Simulation summary

Compound & Symmetry & Method & Unit cell volume (Z = 4) [Å³] \\
\hline
IrPdAl2 & Fm-3m & r2SCAN meta-GGA & 221.8 \\